Calculated properties

Formula	Symmetry	Functional	Remark	Electron band mass [m_e]
monoclinic Ba4Pd3PtTe4	#5	HISS	doubtful	0.19
triclinic CuNbO3Cl	#2	r2SCAN	-	7.50
tetragonal CsSrBi	#129	r2SCAN+rVV10	-	0.20
triclinic BaAg2Te2Se6	#2	r2SCAN+rVV10	-	0.54